Simulation summary

DFT (PBEsol) gives Hg8S3O2SeTe2 (Pmm2) a cell volume (16 atoms) of 410.1 Å³. PBE0 gives M-YTaO4 (C2/c) a cell volume (24 atoms) of 293.2 Å³ and a volume per atom of 12.22 Å³. r2SCAN+rVV10 gives C11H12O2 (P-1) a cell volume (50 atoms) of 417.0 Å³. DFT (PBEsol) predicts that ZrWSi2 (No. 47) has a cell volume (Z = 1) of 62.96 Å³.